Formula, Symmetry, Functional, Result
tetragonal O3 Sn1 Ti1, I4/m, r2SCAN+rVV10, unit-cell volume 563.2 Å³; number of formula units Z 8
trigonal caesium hexafluorohafnate (Cs2HfF6), P-3m1, r2SCAN+rVV10, unit cell volume (Z = 1) 169.1 Å³; volume per atom 18.79 Å³